With DFT (r2SCAN), we obtain for NbVIr2Ge2 (space group Pm) a V–Ir nearest-neighbor distance of 2.49 Å, an Ir–Ge nearest-neighbor distance of 2.50 Å and a Nb–Ir nearest-neighbor distance of 2.56 Å.
With DFT (r2SCAN), we obtain for Sc$_{4}$PdCuGa$_{2}$ (space group No. 166) a Sc–Ga nearest-neighbor distance of 2.83 Å, a Sc–Cu nearest-neighbor distance of 2.85 Å and a Sc–Pd nearest-neighbor distance of 2.87 Å.
With DFT (r2SCAN), we obtain for TiMo$_{5}$Si$_{2}$ (space group No. 115) a Ti–Mo nearest-neighbor distance of 2.42 Å, a shortest Mo–Mo bond length of 2.45 Å and a Mo–Si nearest-neighbor distance of 2.70 Å.
With r²SCAN+rVV10, we obtain for CsNaPtP$_{2}$ (space group No. 63) a shortest P–P bond length of 2.18 Å, a Pt–P nearest-neighbor distance of 2.40 Å, a Na–Pt nearest-neighbor distance of 3.00 Å and a Cs–P nearest-neighbor distance of 3.53 Å.
Calculations on C$_{14}$H$_{15}$NO (space group No. 7) with r²SCAN+rVV10 yield a H–O nearest-neighbor distance of 1.01 Å, a H–N nearest-neighbor distance of 1.02 Å, a C–H nearest-neighbor distance of 1.08 Å, a C–O nearest-neighbor distance of 1.37 Å and a shortest C–C bond length of 1.39 Å.
Calculations on RhTe (space group No. 14) with DFT (r2SCAN) yield a Rh–Te nearest-neighbor distance of 2.62 Å.
Calculations on columbite CoNb$_{2}$O$_{6}$ with r²SCAN+U yield a Nb–O nearest-neighbor distance of 1.81 Å and a Co–O nearest-neighbor distance of 2.07 Å.
Calculations on BaCmSi4N7 (space group P63mc) with DFT (r2SCAN) yield a Si–N nearest-neighbor distance of 1.70 Å, a nearest-neighbour distance d(Cm–N) of 2.38 Å and a Ba–N nearest-neighbor distance of 3.01 Å.
With DFT (r2SCAN), we obtain for Bi$_{3}$AsO$_{7}$ (space group No. 20) an As–O nearest-neighbor distance of 1.80 Å and a Bi–O nearest-neighbor distance of 2.27 Å.
Calculations on CaMg$_{9}$Ag$_{3}$ (space group No. 12) with DFT (r2SCAN) yield a shortest Ag–Ag bond length of 2.83 Å, a Mg–Ag nearest-neighbor distance of 2.83 Å and a Ca–Mg nearest-neighbor distance of 3.47 Å.
Calculations on MnCrSe4 (space group C2/m) with r²SCAN+rVV10 yield a Mn–Se nearest-neighbor distance of 2.48 Å and a Cr–Se nearest-neighbor distance of 2.49 Å.
With r²SCAN+rVV10, we obtain for C$_{6}$H$_{14}$Ge$_{3}$N$_{2}$O$_{6}$ (space group No. 18) a N–H nearest-neighbor distance of 1.02 Å, a H–C nearest-neighbor distance of 1.09 Å and a Ge–O nearest-neighbor distance of 1.73 Å.